{"compound": "orthorhombic perovskite scandium chromite (ScCrO3)", "method": "r2SCAN+U", "isochoric heat capacity (50 K) [J/(mol K)]": 7.0, "isochoric heat capacity (100 K) [J/(mol K)]": 28.0, "isochoric heat capacity (200 K) [J/(mol K)]": 68.5, "isochoric heat capacity (298 K) [J/(mol K)]": 91.5, "isochoric heat capacity (600 K) [J/(mol K)]": 114.5, "isochoric heat capacity (1000 K) [J/(mol K)]": 121.0}
{"compound": "orthorhombic LaEuGa3O7", "space_group": "No. 35", "method": "DFT (r2SCAN)", "energy above hull [meV/atom]": 16, "cohesive energy [eV/atom]": 5.54, "states at Fermi level [per eV per atom]": 0.21, "unenhanced Sommerfeld coefficient [mJ/(mol K²)]": 5.9, "density [g/cm³]": 5.91}
{"compound": "trigonal LaHfTaO6", "space_group": "No. 163", "method": "DFT (r2SCAN)", "isochoric heat capacity (50 K) [J/(mol K)]": 36.9, "isochoric heat capacity (100 K) [J/(mol K)]": 79.2, "isochoric heat capacity (200 K) [J/(mol K)]": 140.4, "isochoric heat capacity (298 K) [J/(mol K)]": 174.6, "isochoric heat capacity (600 K) [J/(mol K)]": 208.8, "isochoric heat capacity (1000 K) [J/(mol K)]": 218.7}
{"compound": "cubic CaAg2", "space_group": "No. 227", "method": "DFT (r2SCAN)", "energy above hull [meV/atom]": 34, "cohesive energy [eV/atom]": 2.85, "states at Fermi level [per eV per atom]": 0.53, "unenhanced Sommerfeld coefficient [mJ/(mol K²)]": 3.72, "density [g/cm³]": 6.40}